ZnAuPd in I4mm / r2SCAN / CIELAB lightness 84 / CIELAB a* (+ red, − green) 3 / b* value 8 / CIELAB chroma 9